First-principles data

formula	space group	functional	result
K2CrH5	P4/mmm	DFT-r2SCAN	hole mass (in the ab plane) 37 m_e; hole mass (along c) 44 m_e
orthorhombic LuCrO3	-	r²SCAN+U	hole mass (along a) 4.0 m_e; hole mass (along b) 4.2 m_e; hole mass (along c) 4.4 m_e
SmCu2O4	C2/c, #15	DFT-r2SCAN	hole mass (along b) 3.6 m_e; hole mass (at 16° from a) 6.4 m_e; hole mass (at 16° from the normal to the ab plane) 12 m_e
La2AgInTe5	Cmc2_1, #36	r²SCAN+rVV10	hole mass (along c) 0.38 m_e; hole mass (along a) 0.69 m_e; hole mass (along b) 2.0 m_e
RbTlMo2O8	P-3m1, #164	DFT-r2SCAN	hole mass (in the ab plane) 4.0 m_e; hole mass (along c) 6.1 m_e
C16H12CdN2O8	P2/c, #13	r²SCAN+rVV10	hole mass (along b) 9.5 m_e; hole mass (at 4° from the normal to the bc plane) 25 m_e
C8H16N6O6S2	P-1, #2	r²SCAN+rVV10	hole mass (at 16° from the normal to the ac plane) 7.7 m_e; hole mass (at 20° from [111]) 16 m_e; hole mass (at 16° from the normal to the bc plane) 25 m_e
Na3AlBi2	Ibam, #72	r²SCAN+rVV10	hole mass (along c) 0.32 m_e; hole mass (along a) 0.47 m_e; hole mass (along b) 1.3 m_e